Q: What does r2SCAN meta-GGA give for Cd3Ba2P (R32, rhombohedral)?
A: The unit cell volume (hexagonal axes, Z = 3) is 641.0 Å³.

Task: estimate the r2SCAN+U result for VLiK2F6 (Fm-3m, cubic).
Answer: unit cell volume 510.0 Å³, number of atoms in the cell 40 and volume per atom 12.75 Å³